Calculated properties

formula & symmetry & functional & result \\
\hline
C13H7ClF3NO2S & P-1 & r²SCAN+rVV10 & average Bader charge of C 0.15 e; average Bader charge of H 0.10 e; average Bader charge of O -0.49 e; average Bader charge of N 0.33 e; average Bader charge of S 0.27 e; average Bader charge of Cl -0.23 e \\
C15H9F3O2 & P21 & r²SCAN+rVV10 & average Bader charge of C 0.23 e; average Bader charge of H 0.10 e; average Bader charge of O -1.18 e; average Bader charge of F -0.69 e \\
C6H6N4O3Pb & P21/c & r²SCAN+rVV10 & average Bader charge of Pb 1.50 e; average Bader charge of C 0.46 e; average Bader charge of O -1.27 e; average Bader charge of N -0.52 e; average Bader charge of H 0.28 e \\
Na6CuF8 & I4/mmm & r²SCAN+U & average Bader charge of Na 0.90 e; average Bader charge of Cu 1.41 e; average Bader charge of F -0.85 e \\
EuGe2I6 & C2/m & r²SCAN+rVV10 & average Bader charge of Eu 1.45 e; average Bader charge of Ge 0.76 e; average Bader charge of I -0.49 e \\
P4O7Se & P-1 & r²SCAN+rVV10 & average Bader charge of P 2.79 e; average Bader charge of O -1.56 e; average Bader charge of Se -0.23 e \\
Fr2KNbTe4 & I-42m & r²SCAN+rVV10 & average Bader charge of Fr 0.77 e; average Bader charge of K 0.81 e; average Bader charge of Nb 1.39 e; average Bader charge of Te -0.94 e \\
NiPd14Te & Amm2 & r2SCAN meta-GGA & average Bader charge of Ni 0.35 e; average Bader charge of Pd -0.06 e; average Bader charge of Te 0.44 e \\